| Crystal | Symmetry | Method | Result |
|---|---|---|---|
| Ca4Y8Co5Bi | Immm | r²SCAN | cell volume 936.0 Å³; number of atoms in the cell 36 |
| ScV2B6 | P6/mmm | r²SCAN+rVV10 | cell volume 150.8 Å³; number of atoms in the cell 18; volume per atom 8.380 Å³ |